* Br2CdCu2I2 (space group P2, monoclinic): r2SCAN+rVV10 shifted to the HSE06 gap refractive index at 589 nm (at 46° from a) 2.23, refractive index at 589 nm (along b) 2.23, refractive index at 589 nm (at 44° from c) 2.29
* Li2Cu2PoO6 (space group C2/m): r2SCAN shifted to the HSE06 gap refractive index at 589 nm (nearly perpendicular to the ab plane) 2.10, refractive index at 589 nm (at 8° from a) 2.21, refractive index at 589 nm (along b) 2.61
* C18H17ClN2O2 (space group P-1, triclinic): r2SCAN+rVV10 shifted to the HSE06 gap refractive index at 589 nm (at 25° from a) 1.58, refractive index at 589 nm (at 18° from c) 1.91, refractive index at 589 nm (at 37° from b) 2.82
* C9H18Cl4N3O2P3 (space group P-1, triclinic): r2SCAN+rVV10 shifted to the HSE06 gap refractive index at 589 nm (at 41° from a) 1.65, refractive index at 589 nm (at 52° from b) 1.66, refractive index at 589 nm (at 43° from c) 1.67